First-principles data

Formula  Symmetry  System  Functional  Remark  Result
CuMg6ZnO8  P4/mmm, tetragonal  -  r2SCAN+U  -  heat of formation -2.56 eV per atom
LiMg4Os2H13  P63/mmc, hexagonal  hydrogen self-interstitial (H_i)  HSE06  -  (+/-) transition level above the valence band 2.83 eV; (+/-) transition level below the conduction band 1.76 eV
NaYGe2O6  C2/c  -  r2SCAN shifted to the HSE06 gap  -  long-wavelength refractive index 1.71; clamped-ion dielectric permittivity ε(∞) 2.94; n at 589 nm 1.73; Δn (long-wavelength limit) 0.023; birefringence Δn at 589 nm 0.024; Abbe coefficient 50
FeNi3GaGe3  Pm, monoclinic  (111) surface  PBEsol  -  surface energy per unit area 1.56 J/m^2
In2SiTe  I-42d, tetragonal  temperature: 600 K  r2SCAN+rVV10  -  median free path of the heat carriers 44 nm; v_median of heat-carrying phonons 1.7 km/s; median relaxation time of heat-carrying phonons 24 ps
NaDy2TaO6  R3, rhombohedral  gap: G0W0  the Bethe-Salpeter equation (on r2SCAN's bands)  -  BSE-calculated electron–hole binding energy of the lowest-lying spin-singlet exciton 1.147 eV; splitting between the lowest singlet and the lowest bright exciton 328 meV; energy of the first non-dark singlet exciton relative to the lowest singlet 0.000 meV; total oscillator strength f_tot of the first bright exciton 0.48 per nm³; first bright exciton's oscillator strength in its most strongly absorbed polarisation 1.4 per nm³; exciton singlet–triplet splitting 105.5 meV
LiCaVF6  P312, trigonal  temperature: 300 K  r2SCAN+U  -  wavenumber below which modes carry 50% of the heat in a polycrystal with 100 nm grains 77 1/cm; wavenumber below which modes carry 90% of the heat in a polycrystal with 100 nm grains 215 1/cm
Pnnm RuP2(010) on R-3c GaF3(10-11)  -  -  r2SCAN+rVV10  -  work of separation per unit area 0.809 J/m^2; shortest interatomic distance across the interface 1.59 Å; interface dipole Δ -2.30 eV
La2YCoIn  P4/mmm, tetragonal  -  r2SCAN  -  spectral position of the reflectivity minimum 560 nm; minimum reflectance of the dip 47 %
Na4Ca2TiP4  Cc, monoclinic  -  r2SCAN  -  3d orbital population per Ti atom (occupied states) 2.8; centre of gravity of the occupied Ti 3d states with respect to the top of the valence band -1.42 eV; 3p orbital population per P atom (occupied states) 4.6; centre of gravity of the occupied P 3p states with respect to the top of the valence band -1.25 eV
tetragonal dicopper sulfide  -  wavelength: 530, thickness: 500, diameter: 5, bias: 0, gap: HSE06, bands: semilocal, hole mobility: 2.7  HSE06, without spin-orbit coupling  with an input set by hand  calculated band gap energy Eg of the photodiode material 1.47 eV
ScNiSn  Pnma  -  r2SCAN  -  bulk elastic modulus 109 GPa
C26H26O8  P-1, triclinic  -  r2SCAN+rVV10  -  B/G 1.83; compressional wave velocity 3.90 km/s; shear wave velocity 2.20 km/s; average acoustic velocity 2.44 km/s; Debye temperature TD 350 K; amorphous limit of the lattice thermal conductivity 1.1 W/m-K
BaMg2PtAu  I4mm  -  r2SCAN  -  elastic constant C11 85.5 GPa; elastic constant C12 38.4 GPa; elastic constant C13 48.4 GPa; elastic constant C33 87.9 GPa; elastic constant C44 23.4 GPa; elastic constant C66 24.5 GPa
CaCuBi  P63/mmc, hexagonal  (10-12) surface, CuBi termination above 2 Ca  r2SCAN+rVV10  -  isotropic surface stress f (tensile positive) 1.0 N/m
Ti5NbIn4  P4/mmm, tetragonal  -  r2SCAN  elastically unstable  density 6.93 g/cm^3